Computed values

| Compound | Space group | Theory | Remark | ΔE<sub>f</sub> [eV atom⁻¹] | measured |
|---|---|---|---|---|---|
| alpha-Pb<sub>3</sub>O<sub>2</sub>(SO<sub>4</sub>) | - | r²SCAN+rVV10 | - | -1.5 | formation enthalpy -334.4 kcal/mol (298 K) |
| Mg<sub>14</sub>NiVO<sub>16</sub> | P4/mmm | r²SCAN+U | - | -2.9 | - |
| LiTi<sub>3</sub>O<sub>6</sub> | Cm | r²SCAN+U | - | -3.1 | - |
| BaAu<sub>2</sub>Ga<sub>2</sub> | I4/mmm | HSE06 hybrid DFT | - | -0.6 | - |
| Ti<sub>5</sub>Si<sub>2</sub>O | C2/m | r2SCAN meta-GGA | - | -1.2 | - |
| Sr2Pd3CdBi4 | P-4m2 | PET-MAD-S 1.6 (machine-learned potential) | - | -0.6 | - |
| BaAuGe2 | R-3m | MS2 | - | -0.5 | - |
| SrPtBi2 | Cmmm | r²SCAN+rVV10 | - | -0.6 | - |
| Nb<sub>4</sub>ZnSi | P4/mcc | OFR2 | doubtful: it includes the strain energy of another functional's geometry | -0.3 | - |